Computed values

We ran r2SCAN on CaY2Au2 [P4/mbm] and found that its real relative permittivity (n² − k²) at 633 nm is -9.2 and its Im(ε) at 633 nm is 12.
We ran r2SCAN on Rh6CrV [P-6m2] and found that its K0 is 257 GPa.